Calculated properties

We ran DFT (r2SCAN) on orthorhombic SrMgH4 (space group Cmc21, orthorhombic) and found that its G-modulus is 28.9 GPa, its Young modulus is 70.0 GPa, its ν is 0.21, its crystal density is 2.59 g/cm3, its modulus of hydrostatic compression is 39.1 GPa and its universal elastic anisotropy index is 0.80.
When holes in Ta3AlC2 (space group P63/mmc) is calculated with r2SCAN with spin–orbit coupling (remark: The undoped crystal's own electrons and holes change the coefficient by 10 μV/K or more up to 10²⁰ per cm³ at 300 K, up to 10²¹ at 600 K and up to 10²¹ at 900 K, and the second set's often at heavier doping and lower temperature too. Those values, of which some even have their sign reversed, hang on the overlap, and on giving electrons and holes the same relaxation time. r2SCAN can close a real gap. HSE06 gives these bands no gap), the thermopower S with 1e+18 carriers/cm³ at 300 K is -13 μV K⁻¹, the thermopower S with 1e+19 carriers/cm³ at 300 K is -12 μV K⁻¹, the thermopower S with 1e+20 carriers/cm³ at 300 K is 4 μV K⁻¹ and the thermopower S with 1e+21 carriers/cm³ at 300 K is 41 μV K⁻¹.
We ran DFT (r2SCAN) on orthorhombic Ca3Pd2Cu (space group Pnma, orthorhombic) and found that its Ca 3d contribution to N(EF) in states per eV per Ca atom is 0.38, its Pd 4d contribution to N(EF) in states per eV per Pd atom is 0.11 and its Cu 3d contribution to N(EF) in states per eV per Cu atom is 0.090.
We ran DFT (r2SCAN) on monoclinic KAuCdS2 (space group P2/c, monoclinic) and found that its electron effective mass m* is 0.43 m0.
When rhombohedral TlLuSe2 (space group R-3m, rhombohedral) is calculated with r2SCAN+rVV10, the √⟨u²⟩ per Cartesian component for Tl at 298 K is 0.148 Å, the √⟨u²⟩ per Cartesian component for Lu at 298 K is 0.092 Å and the √⟨u²⟩ per Cartesian component for Se at 298 K is 0.095 Å.
We ran DFT (r2SCAN) on orthorhombic V2RuPt (space group Pmmm, orthorhombic) (1 + 1 superlattice) and found that its Ru–neighbour distance averaged over the 12 closest atoms is 2.672 Å.
We ran DFT (r2SCAN) on trigonal HgHfN2 (space group P3m1, trigonal) and found that its electron effective mass m* is 0.14 m0.
We ran DFT (r2SCAN) on orthorhombic Sr5(BO3)3Br (space group C2221, orthorhombic) and found that its position of the strongest Raman peak is 915 1/cm, its area fraction of the most intense Raman line in per cent is 19, its scattering efficiency per unit path length and solid angle of the strongest Raman peak is 16 ×10⁻⁹ per cm per sr, its combined scattering efficiency of all Raman-active modes is 85 ×10⁻⁹ per cm per sr and its ⟨ε∞⟩ is 3.00.
We ran MEAM (force field) on cubic Co7Al (space group Fm-3m, cubic) (-1.5% uniaxial strain along [001]) and found that its lowest zone-center optical phonon frequency (negative if imaginary) is -82.02 1/cm.
When cubic CdHf3N4 (space group Pm-3m, cubic) is calculated with DFT-PBEsol, the lowest zone-center optical phonon frequency (negative if imaginary) is 107.8 1/cm.
When Ti4Al2CO (space group P-3m1) is calculated with DFT (r2SCAN) (remark: metallic, and in good metals electrons carry most of the heat), the bulk-to-shear modulus ratio is 1.40, the longitudinal sound velocity vL is 8.44 km/s, the transverse wave speed cT is 5.11 km/s, the mean acoustic wave velocity is 5.65 km/s, the Debye characteristic temperature is 709 K and the minimum phonon thermal conductivity is 1.8 W m⁻¹ K⁻¹.
We ran DFT (r2SCAN) on orthorhombic CrPd2Si3 (space group Pmc21, orthorhombic) and found that its d ln μ/d ln V of the magnetic moment μ is 4.52 and its modulus of hydrostatic compression is 177 GPa.
We ran r2SCAN shifted to the HSE06 gap on monoclinic silver hexafluorogermanate (space group P21/c, monoclinic) and found that its E_onset (direct absorption, α = 1/μm) is 4.88 eV, its theoretical optical absorption onset relative to Eg is 0.66 eV, its E_onset (direct absorption, α = 10/μm) is 7.65 eV, its direct-transition absorption coefficient α(589 nm) is 0.00 per μm and its photovoltaic efficiency limit of a 0.5 μm film from direct optical transitions is 0.0 %.
We ran DFT (r2SCAN) on cubic ZrNbMoIr (space group F-43m, cubic) and found that its number of electrons in occupied 5d states per Ir atom is 7.8 and its Ir 5d-band center vs. EF (occupied states) is -3.92 eV.
When K3Nd2ErO6 (space group C2/m) is calculated with DFT (r2SCAN), the m*_DOS (electrons) is 1.4 m0, the effective conduction band density of states (300 K) is 4e+19 cm⁻³, the splitting between the lowest and second-lowest conduction bands is 0.65 eV, the hole eff. mass is 3.6 m0, the valence band DOS mass is 6.8 m0 and the Nv at 300 K is 4.4e+20 cm⁻³.
We ran r2SCAN+rVV10 on tetragonal CaMg8Cu4 (space group I4/mmm, tetragonal) and found that its crystal density is 3.37 g/cm3, its E_compound − E_competing phases is 45 meV per atom, its cohesive energy per atom is 2.61 eV/atom and its DOS at the Fermi level is 0.41 per eV per atom.
We ran r2SCAN+rVV10 on rhombohedral K4La3CeTe8 (space group R-3m, rhombohedral) and found that its energy above the hull (EAH) is 0.0 meV per atom, its cohesive energy per atom is 4.27 eV/atom, its crystal density is 4.71 g/cm3 and its formation enthalpy with spin-orbit coupling is -1.719 eV/atom.
We ran HSE06 with spin–orbit coupling on conduction electrons in monoclinic gallium(III) sulfide and found that its thermopower S with 1e+20 carriers/cm³ at 600 K is -108 μV K⁻¹.
When triclinic C34H22N6O14Zn4 (space group P-1, triclinic) is calculated with r2SCAN+rVV10, the modulus of hydrostatic compression is 28.2 GPa.
When monoclinic Sc3GaTe2 (space group C2/m, monoclinic) is calculated with DFT (r2SCAN), the plasma frequency ωp is 2.02 eV, the square root of the mean-square Fermi velocity is 4.39 ×10⁵ m/s, the product of resistivity and mean free path is 54.7 ×10⁻¹⁶ Ω m², the ωp,min is 1.87 eV, the maximum plasma frequency is 2.11 eV and the figure of merit ρλ along the optimal transport axis is 48.9 ×10⁻¹⁶ Ω m².
When Fe3CoGa (space group Cm) is calculated with DFT (r2SCAN), the G-modulus is 78.9 GPa, the Young modulus is 204 GPa, the ν is 0.29, the crystal density is 8.23 g/cm3, the modulus of hydrostatic compression is 164 GPa and the universal elastic anisotropy index is 1.6.
When the (110) surface of monoclinic AgInO(SO4) (space group C2/c, monoclinic) (outermost layer O, subsurface AgOS, from the bulk band edges) is calculated with hybrid DFT (HSE06), the CBM depth below vacuum is 4.69 eV.
We ran DFT (r2SCAN) on tetragonal MgPt2In (space group P4/mmm, tetragonal) and found that its Pt 5d contribution to N(EF) in states per eV per Pt atom is 0.16, its In 5s contribution to N(EF) in states per eV per In atom is 0.074 and its In 5p contribution to N(EF) in states per eV per In atom is 0.29.
When orthorhombic TiTa3W4 (space group Immm, orthorhombic) is calculated with DFT (r2SCAN), the formation energy from the elements is -0.03 eV/atom.
When chalcopyrite CuAlS2 (space group I-42d) is calculated with DFT (r2SCAN), the highest infrared-active longitudinal optical mode frequency is 492 1/cm.
We ran DFT (r2SCAN) on a nearest-neighbor La_Ca–Y_Ca pair in α-calcium fluoride (remark: the host may rearrange around La_Ca–Y_Ca(-1); the host may rearrange around Y_Ca(-1)) and found that its binding energy (positive means attraction) for (La_Ca–Y_Ca) (q = -1) from La_Ca (q = 0) + Y_Ca (q = -1) is 1.24 eV.
We ran DFT (r2SCAN) on hexagonal CuTa4Se8 (space group P63/mmc, hexagonal) and found that its plasma frequency ωp is 2.03 eV, its square root of the mean-square Fermi velocity is 3.02 ×10⁵ m/s, its product of resistivity and mean free path is 36.8 ×10⁻¹⁶ Ω m², its ωp,min is 0.85 eV, its maximum plasma frequency is 2.41 eV and its figure of merit ρλ along the optimal transport axis is 26.3 ×10⁻¹⁶ Ω m².
We ran DFT (r2SCAN) on hexagonal MgRh6SiP3 (space group P-6m2, hexagonal) and found that its plasma frequency ωp is 2.96 eV, its square root of the mean-square Fermi velocity is 3.40 ×10⁵ m/s, its product of resistivity and mean free path is 20.9 ×10⁻¹⁶ Ω m², its ωp,min is 2.82 eV, its maximum plasma frequency is 3.22 eV and its figure of merit ρλ along the optimal transport axis is 17.6 ×10⁻¹⁶ Ω m².
When monoclinic MgPTe3 (space group C2/m, monoclinic) is calculated with r2SCAN+rVV10, the mean Bader charge on magnesium atoms is 1.63 e, the mean Bader charge on phosphorus atoms is -0.16 e and the mean Bader charge on tellurium atoms is -0.49 e.
We ran r2SCAN+rVV10 shifted to the HSE06 gap on Cd(C2H6OS)2(SCN)2 (space group P-1) and found that its long-wavelength refractive index is 1.76, its ion-clamped dielectric constant is 3.10, its index of refraction at 589 nm is 1.79, its optical birefringence (λ → ∞) is 0.305, its double refraction for 589 nm light is 0.337 and its Abbe number Vd is 32.
When orthorhombic AlBiS (space group Cmc21, orthorhombic) (-3% biaxial strain in the (001) plane, other dimensions held) is calculated with vdW-DF, the N(E) within ~0.2 eV of EF is 0.137 states/eV per atom and the direction-averaged in-plane stress σip (positive for tension) is -2.939 GPa.
We ran DFT (r2SCAN) on orthorhombic La2YAl2 (space group Immm, orthorhombic) and found that its La 5d contribution to N(EF) in states per eV per La atom is 0.71, its La 4f contribution to N(EF) in states per eV per La atom is 0.065, its Y 4d contribution to N(EF) in states per eV per Y atom is 0.59 and its Al 3p contribution to N(EF) in states per eV per Al atom is 0.27.